Computed values

SrSe₂ (C2/c) was studied in r²SCAN+rVV10, where its stiffness coefficient c11 equals 91.3 GPa, its stiffness coefficient c12 equals 28.4 GPa, its stiffness coefficient c13 equals 21.5 GPa, its stiffness coefficient c22 equals 54.5 GPa, its stiffness coefficient c23 equals 32.2 GPa and its stiffness coefficient c33 equals 59.5 GPa.
Ba2GeO2Te2 (P21/m) was studied in r²SCAN+rVV10, where its stiffness coefficient c11 equals 61.3 GPa, its stiffness coefficient c12 equals 28.7 GPa, its stiffness coefficient c13 equals 24.4 GPa, its stiffness coefficient c22 equals 91.3 GPa, its stiffness coefficient c23 equals 16.3 GPa and its stiffness coefficient c33 equals 75.5 GPa.
Within DFT-r2SCAN, Cu₂GeSe₃ (Cc) is found to have a stiffness coefficient c46 of -9.5 GPa.
Within r²SCAN+rVV10, Bi₄Rh₂Ba₃ (C2/m) is found to have a stiffness coefficient c44 of 14.3 GPa, a stiffness coefficient c55 of 14.8 GPa, a stiffness coefficient c66 of 34.0 GPa, a stiffness coefficient c15 of 9.3 GPa, a stiffness coefficient c25 of 3.7 GPa and a stiffness coefficient c35 of -5.2 GPa.